Simulation summary

MgV2S3 (magnesium vanadium sulfide) (space group R-3c, No. 167) was studied in PBEsol, where its net moment equals 0.00 μB per formula unit.
LiCu3 intermetallic (space group Pmmn, No. 59) was studied in r2SCAN, where its net moment equals 0.00 μB per formula unit.
Within r2SCAN, OsHg (space group P4/mmm) is found to have a net moment of 1.73 μB per formula unit.
Within r²SCAN+rVV10, Na5Cd4ReO10 (sodium cadmium rhenium oxide) (space group C2/m, No. 12) is found to have a net moment of 0.00 μB per formula unit.
LaGeI (space group P-3m1) was studied in r²SCAN+rVV10, where its net moment equals 0.00 μB per formula unit.
MgWP2 (magnesium tungsten phosphide) (space group R-3m, No. 166) was studied in r²SCAN+rVV10, where its net moment equals 0.00 μB per formula unit.
U2PN (space group P6_3/mmc, No. 194) was studied in r²SCAN+rVV10, where its net moment equals 0.00 μB per formula unit.
DyAl intermetallic (space group Pm-3m, No. 221) was studied in PBE (remark: other calculations of this phase find no net moment), where its net moment equals 4.81 μB per formula unit.
LiYSiSe4 (space group P21) was studied in r2SCAN, where its net moment equals 0.00 μB per formula unit.
NaIO3 (space group Pnma, No. 62) was studied in PBE, where its net moment equals 0.00 μB per formula unit.
Os2NBr8 (space group C2/m, No. 12) was studied in r²SCAN+rVV10, where its net moment equals 0.00 μB per formula unit.
Within r²SCAN+U, Cu3SnO4 (copper tin oxide) (space group I-42m, No. 121) is found to have a net moment of 1.02 μB per formula unit.
HfZrVSe6 (hafnium zirconium vanadium selenide) (space group R3, No. 146) was studied in r²SCAN+rVV10 (remark: doubtful: the cells may be in different spin or electronic states, so their differences needn't come from the stated change; another spin order may be lower), where its net moment equals 1.11 μB per formula unit.
Within HSE06, Fe5SiAs (space group P4/mmm) (remark: another spin order may be lower) is found to have a net moment of 13.42 μB per formula unit.
HfVO4 (hafnium vanadium oxide) (space group Pc, No. 7) was studied in LDA (remark: another spin order may be lower), where its net moment equals 1.00 μB per formula unit.
Mg2VI6 (space group P-31m) was studied in r²SCAN+D3(BJ)+SOC (remark: other calculations of this phase find no net moment), where its net moment equals 3.00 μB per formula unit.
Ga4HgSb4Te (space group R3m, No. 160) was studied in r²SCANh, where its net moment equals 0.00 μB per formula unit.
Ba3YMo2O9 (space group C2/m) was studied in r²SCAN+U, where its net moment equals 0.00 μB per formula unit.
WCrReP (tungsten chromium rhenium phosphide) (space group I-42m, No. 121) was studied in r2SCAN, where its net moment equals 0.00 μB per formula unit.
TiV2NbO8 (titanium vanadium niobium oxide) (space group C222, No. 21) was studied in HSEsol (remark: another spin order may be lower), where its net moment equals 3.0 μB per formula unit.
Within r2SCAN, Hg3S2Cl2 (space group F222) is found to have a net moment of 0.00 μB per formula unit.
Within r²SCAN+rVV10, Ru2SiO7 (space group C222_1, No. 20) is found to have a net moment of 0.00 μB per formula unit.
CaGa2SiO6 (space group P21/c) was studied in r2SCAN, where its net moment equals 0.00 μB per formula unit.
Within r²SCAN+U+rVV10, NaMnO2 (space group Cmc21) is found to have a net moment of 0.00 μB per formula unit.